Computed values

According to DD-r2SCANH with spin-orbit coupling, SnHfSr2O6 in P2_1/c has a theoretical energy gap of 5.8 eV.